DFT results

formula, symmetry, theory, result
MnNb2Te4, "C2/m, #12", r²SCAN, cell volume V 349.7 Å³; number of formula units Z 2
Mn3AlAs3, P63mc, r2SCAN+rVV10, unit cell volume 278.9 Å³; number of formula units Z 2; volume per atom 19.92 Å³
GeC, P63/mmc, PBE+D3(BJ), conventional cell volume (Z = 2) 70.42 Å³
HfAlC2, "P4/mmm, #123", r²SCAN, unit-cell volume (4 atoms) 45.68 Å³; volume per atom 11.42 Å³